Calculated properties

crystal & space group & functional & result \\
\hline
CuCoSbAs & P3m1 & MACE-MPA-0 (machine-learned potential) & conventional cell volume (Z = 1) 66.13 Å³ \\
AlB$_2$As$_3$ & Fmm2 & LDA & conventional cell volume 489.8 Å³; number of atoms in the cell 24 \\
BaSeS & Cc & PET-OMat-S (machine-learned potential) & conventional cell volume (12 atoms) 391.0 Å³ \\
Ca2RhIrZn & Imm2 & r²SCAN & conventional cell volume (10 atoms) 203.1 Å³ \\
Nb2C & P-3m1 & PET-OMat-S (machine-learned potential) & conventional cell volume (Z = 1) 42.91 Å³ \\
cubic perovskite lanthanum aluminate & - & HSE06 & conventional cell volume (Z = 1) 53.85 Å³ \\
CuNbO3F & P-1 & r2SCAN+rVV10 & conventional cell volume 136.3 Å³; number of formula units Z 2 \\
WHfO$_4$ & P2$_1$ & GGA-PBE & conventional cell volume 133.3 Å³; number of formula units Z 2; volume per atom 11.11 Å³ \\